compound, space group, case, method, result
beta1-potassium hexafluorouranate(IV), -, -, HISS, theoretical band gap 5.29 eV
monoclinic In2P2S6, Pc, -, HSE06, theoretical least direct gap 1.43 eV; theoretical band gap with spin-orbit coupling 1.26 eV
hexagonal MoPt6Ta, P-6m2, -, SevenNet-0 (machine-learned potential), lowest optical phonon at the zone centre (negative if imaginary) 44.62 cm⁻¹
yavapaiite-type BaGe(PO4)2, C2/m, Ba vacancy, r2SCAN with HSE06 band edges, zero phonon line (electron capture at charge -1) 4.67 eV; relaxation energy (electron capture at charge -1) 1.42 eV; mean phonon energy (electron capture at charge -1) 85 meV; classical barrier to nonradiative capture (electron capture at charge -1) 1.86 eV; emission peak if radiative (electron capture at charge -1) 3.25 eV; emission width at 300 K (electron capture at charge -1) 0.85 eV